Task: estimate the DFT-r2SCAN result for Cu1 Mn1 Sb2 Y1 (space group I-4m2) (remark: not the ground state).
Answer: density of states within about 0.2 eV of the Fermi energy 0.557 states/eV per atom, spin polarisation in the vicinity of the Fermi level -34.53 % and largest on-site spin moment 3.995 Bohr magnetons

Task: estimate the DFT-HSE06 result for Au2 Mn1 (space group I4/mmm).
Answer: density of states within about 0.2 eV of the Fermi energy 0.298 states/eV per atom, spin polarisation in the vicinity of the Fermi level -21.38 % and largest on-site spin moment 4.404 Bohr magnetons
As measured, it has an ordered moment of 3.04 μB (tetragonal, for Mn, 290 K).

Task: estimate the DFT-r2SCAN result for D0a MoNi3 (+2.4% biaxial strain parallel to (001), zero out-of-plane strain).
Answer: density of states within about 0.2 eV of the Fermi energy 0.806 states/eV per atom, ΔE vs. the undeformed cell 22.55 meV/atom and mean in-plane stress (negative in compression) 12.26 GPa

Task: estimate the DFT-r2SCAN result for Ca3 Ge1 In2 (space group Cmmm) (remark: doubtful).
Answer: density of states within about 0.2 eV of the Fermi energy 0.241 states/eV per atom

Q: What does PBEsol+SOC give for the (110) facet of Heusler GdCu2In (slab thickness = 4.6 Å)?
A: The density of states within about 0.2 eV of the Fermi energy is 1.290 states/eV per atom, the largest on-site spin moment is 6.706 Bohr magnetons and the maximum absolute m_orb over all atomic sites is 0.243 Bohr magnetons.

Q: What does DFT-HSE06 give for Hf2 Pt3 Si4 (space group P-3m1)?
A: The density of states within about 0.2 eV of the Fermi energy is 0.256 states/eV per atom.

Q: What does DFT-PBEsol give for a (110) surface slab of Ag4 Au1 (~9 Å slab cut parallel to {210} of the cubic parent structure, with Pd occupying the outermost Ag sites) (remark: doubtful)?
A: The density of states within about 0.2 eV of the Fermi energy is 0.318 states/eV per atom.

Q: What does rev-vdW-DF2 give for TiPt2Se6 (space group C2/m)?
A: The density of states within about 0.2 eV of the Fermi energy is 0.253 states/eV per atom.

Q: What does r²SCAN+D3(BJ) give for Ag1 Cu2 Sb1 Te4 (space group I-42m) (under biaxial strain of -1.5% in the (110) plane)?
A: The density of states within about 0.2 eV of the Fermi energy is 0.140 states/eV per atom, the ΔE vs. the undeformed cell is 3.576 meV/atom and the mean in-plane stress (negative in compression) is -1.325 GPa.

Task: estimate the BEEF-vdW result for a (11-20) surface slab of Ag1 In2 Ni2 (approximately 9 Å thick, with Co on the outermost Ag sites).
Answer: density of states within about 0.2 eV of the Fermi energy 0.765 states/eV per atom, spin polarisation in the vicinity of the Fermi level -30.94 % and largest on-site spin moment 1.585 Bohr magnetons

Q: What does DFT (LDA) give for Ca5 Ga4 Ge1 (space group P4/mmm) (lattice parameters set to Ca5Ga4Sn values)?
A: The density of states within about 0.2 eV of the Fermi energy is 0.447 states/eV per atom.

Task: estimate the DFT-r2SCAN result for Ir5 Ni1 (space group Cmmm) (under biaxial strain of +2% in the (001) plane).
Answer: density of states within about 0.2 eV of the Fermi energy 1.228 states/eV per atom, ΔE vs. the undeformed cell 16.54 meV/atom and mean in-plane stress (negative in compression) 9.358 GPa

Task: estimate the optB88-vdW result for A15 Ta3Sn.
Answer: density of states within about 0.2 eV of the Fermi energy 1.259 states/eV per atom

Q: What does DFT (LDA) give for Al2 In3 Ta3 (space group P-62m)?
A: The density of states within about 0.2 eV of the Fermi energy is 0.484 states/eV per atom.

Q: What does HISS give for In1 Si2 Sr1 Zn1 (space group Imm2)?
A: The density of states within about 0.2 eV of the Fermi energy is 0.176 states/eV per atom.

Q: What does DFT (LDA) give for Ge2 Ni3 Ru1 (space group P4mm)?
A: The density of states within about 0.2 eV of the Fermi energy is 0.792 states/eV per atom.

Task: estimate the DFT-r2SCAN result for C1 Ga1 Hf2 (space group R3m).
Answer: density of states within about 0.2 eV of the Fermi energy 0.240 states/eV per atom and average vF 6.428 10⁵ m/s

Task: estimate the DFT-PBEsol result for the (10-11) facet of Ag3 Au2 (space group R-3m) (slab thickness = 9.9 Å).
Answer: density of states within about 0.2 eV of the Fermi energy 0.309 states/eV per atom

Q: What does DFT-HSE06 give for Fe1 Ir7 (space group Fm-3m) (P = 15 GPa) (remark: not the ground state)?
A: The density of states within about 0.2 eV of the Fermi energy is 0.611 states/eV per atom, the spin polarisation in the vicinity of the Fermi level is -6.95 % and the largest on-site spin moment is 3.693 Bohr magnetons.

Task: estimate the MS0 result for Sc5P4Se (space group Immm).
Answer: density of states within about 0.2 eV of the Fermi energy 0.176 states/eV per atom

Task: estimate the DFT-r2SCAN result for cubic perovskite strontium ferrate(IV) (space group Pm-3m) (under biaxial strain of -1% in the (001) plane).
Answer: density of states within about 0.2 eV of the Fermi energy 0.172 states/eV per atom, spin polarisation in the vicinity of the Fermi level 9.07 %, largest on-site spin moment 3.325 Bohr magnetons, ΔE vs. the undeformed cell 2.296 meV/atom and mean in-plane stress (negative in compression) -3.050 GPa
Experimentally, unstrained SrFeO3 (cubic perovskite, Pm-3m) has an ordered moment of 2.7 μB (for Fe, 77 K, stoichiometric, helical order).

Q: What does DFT-PBEsol give for Fe2 Ni3 Pt1 V2 (space group I4mm)?
A: The density of states within about 0.2 eV of the Fermi energy is 0.808 states/eV per atom, the spin polarisation in the vicinity of the Fermi level is 0.06 %, the GH is 104.4 GPa, the aggregate Young's modulus Y (VRH) is 270.9 GPa, the elastic stiffness constant C11 is 286.4 GPa and the elastic stiffness constant C12 is 201.8 GPa.

Q: What does DFT-PBEsol give for Co5 Ti1 (space group Cmmm)?
A: The density of states within about 0.2 eV of the Fermi energy is 0.967 states/eV per atom, the spin polarisation in the vicinity of the Fermi level is -45.31 %, the GH is 105.1 GPa, the aggregate Young's modulus Y (VRH) is 272.4 GPa, the largest on-site spin moment is 1.352 Bohr magnetons and the ν_VRH is 0.295.

Q: What does DFT-r2SCAN give for Al2 Ti2 W1 (space group C2/m) (+2.4% biaxial strain parallel to (001), zero out-of-plane strain)?
A: The density of states within about 0.2 eV of the Fermi energy is 0.709 states/eV per atom, the ΔE vs. the undeformed cell is 19.63 meV/atom and the mean in-plane stress (negative in compression) is 7.707 GPa.